SrCeAlO4 (I4mm) by r2SCAN → unit-cell volume 174.7 Å³, number of formula units Z 2
LiScHfO4 (Imma) by r2SCAN → unit-cell volume 348.6 Å³, number of formula units Z 4
Pt₄PdCo₇ (P1̄) by EAM (force field) → unit-cell volume (12 atoms) 151.0 Å³
Ag₂SrSnCl₆ (R3) by r2SCAN+SOC → unit-cell volume (hexagonal axes) 831.5 Å³, number of formula units Z 3
Ge4Si7C (P3m1) by r2SCAN+SOC → unit-cell volume 232.0 Å³, number of formula units Z 1
MgLaYAl (P4₂/mmc) by vdW-DF2 → unit-cell volume 226.3 Å³, number of formula units Z 2
Ni7PtSi8 (P-1) by r2SCAN → unit-cell volume 394.9 Å³, number of formula units Z 2
Sr₂Zn₃Ga₄Pb (P4̄m2) by PET-MAD-S 1.6 (machine-learned potential) → unit-cell volume 219.1 Å³, number of atoms in the cell 10
Li₅Ca₂Zr₃N₇ (R3m) by r2SCAN → unit-cell volume (hexagonal axes, 51 atoms) 566.6 Å³
MgZr₂ (R3̄m) by optB86b-vdW → unit-cell volume (hexagonal axes) 206.6 Å³, number of atoms in the cell 9, volume per atom 22.96 Å³
ZrTiSi₄ (F222) by PBE → unit-cell volume 372.9 Å³, number of formula units Z 4
TaWMoP₃ (Cm) by PET-OMAD-S (machine-learned potential) → unit-cell volume (12 atoms) 174.9 Å³, volume per atom 14.57 Å³
gamma-TiCu (P4/nmm) by r2SCAN+D3(BJ)-ATM → unit-cell volume 55.71 Å³, number of formula units Z 2, volume per atom 13.93 Å³
Al₂TeSe (R3m) by PBE+D3(BJ) → unit-cell volume (hexagonal axes) 329.2 Å³, number of formula units Z 3, volume per atom 27.44 Å³
CdSnS (P3m1) by PBEsol → unit-cell volume (Z = 1) 68.92 Å³
pyrochlore Yb₂Ti₂O₇ by rev-vdW-DF2 → unit-cell volume 1018 Å³, number of atoms in the cell 88
Cs₃Ag₃P₂ (R3̄m) by PBEsol → unit-cell volume (hexagonal axes, 24 atoms) 727.0 Å³
Rb₃La₃PuS₈ (R3̄m) by r2SCAN+rVV10 → unit-cell volume (hexagonal axes) 1426 Å³, number of atoms in the cell 45
ordered Pt₂Al₁.₅In₁.₅ (Cm) by PET-OMat-S (machine-learned potential) → unit-cell volume (20 atoms) 368.1 Å³, volume per atom 18.41 Å³
Ca₂PdCuP₂ (P6̄m2) by PBEsol → unit-cell volume 112.3 Å³, number of atoms in the cell 6
Ni₅Si (C2/m) by SevenNet-l3i5 (machine-learned potential) → unit-cell volume 128.9 Å³, number of formula units Z 2
cubic CaZrO3 (Pm-3m) by PBEsol → unit-cell volume (Z = 1) 68.68 Å³
Hf₄MnCu (P4/mmm) by PBEsol → unit-cell volume 106.2 Å³, number of atoms in the cell 6
CoFe₇ (Fm3̄m) by MEAM (force field) → unit-cell volume (Z = 4) 373.8 Å³
CuTiO₃ (Pnma) by PET-OMat-S (machine-learned potential) → unit-cell volume 204.9 Å³, number of formula units Z 4
ZrCuAs₂ (P4/nmm) by r2SCAN → unit-cell volume (8 atoms) 135.6 Å³
C₁₂H₈O₂N₄ (C2/m) by r2SCAN+rVV10 → unit-cell volume 482.0 Å³, number of formula units Z 2
ZnNi₂ZrO₅ (P2₁/c) by r2SCAN+U → unit-cell volume (72 atoms) 765.4 Å³
NiSiGe (Pmn2₁) by r2SCAN → unit-cell volume (6 atoms) 86.35 Å³
beta-HfB₂O₅ by SCAN → unit-cell volume (Z = 4) 269.1 Å³, volume per atom 8.410 Å³
MnIrCu₂ (I4/mmm) by PBEsol → unit-cell volume (Z = 2) 99.58 Å³
CoPd (P4/mmm) by PET-OMat-S (machine-learned potential) → unit-cell volume 26.62 Å³, number of formula units Z 1, volume per atom 13.31 Å³